Computed values

ZrTiCo2 (P4/mmm)
functional: r²SCAN
electronic DOS at the Fermi energy: 0.57 per eV per atom